Computed values

Ca3Ce3Sn2 in Pmmm | PET-OMat-S (machine-learned potential) | conventional cell volume 238.2 Å³ | number of formula units Z 1 | volume per atom 29.77 Å³
MgAl2Ge2O8 in Cmce | r²SCAN | volume of the unit cell 514.3 Å³ | number of formula units Z 4 | volume per atom 9.890 Å³